Simulation summary

Calculations on Sc$_{4}$Co$_{2}$NiZn [R$\bar{3}$m] with r2SCAN yield a volume of the unit cell (hexagonal axes) of 381.3 Å³ and a number of atoms in the cell of 24.